Within r2SCAN, scandium copper silicide (Sc$_{2}$CuSi$_{3}$) (Fmmm) is found to have a bulk modulus K of 112 GPa. LaRhGeSi$_{2}$ (I4mm) was studied in r2SCAN, where its bulk modulus K equals 115 GPa.